crystal, symmetry, system, method, result
potassium sodium tin phosphide (K3Na2SnP3), "Cmce, orthorhombic", -, r2SCAN+rVV10, second-order elastic constant C11 50.1 GPa; second-order elastic constant C12 10.9 GPa; second-order elastic constant C13 16.8 GPa; second-order elastic constant C22 46.8 GPa; second-order elastic constant C23 17.8 GPa; second-order elastic constant C33 45.9 GPa
Ca-Pd-Al compound CaPdAl4, "Cmcm, orthorhombic", -, DFT-r2SCAN, N_3d(E_F) of Ca in states/(eV·Ca atom) 0.29; N_4d(E_F) of Pd in states/(eV·Pd atom) 0.12; N_3p(E_F) of Al in states/(eV·Al atom) 0.27
calcium hafnium oxide (CaHfO3), "P4mm, tetragonal", -, DFT-r2SCAN, second-order elastic constant C11 282 GPa; second-order elastic constant C12 70.4 GPa; second-order elastic constant C13 102 GPa; second-order elastic constant C33 181 GPa; second-order elastic constant C44 10.7 GPa; second-order elastic constant C66 81.5 GPa
strontium hafnium phosphide (SrHfP2), "R3m, rhombohedral", "(11-20) slab, 9.6 Å thin film", DFT-HSE06, calculated band gap 0.27 eV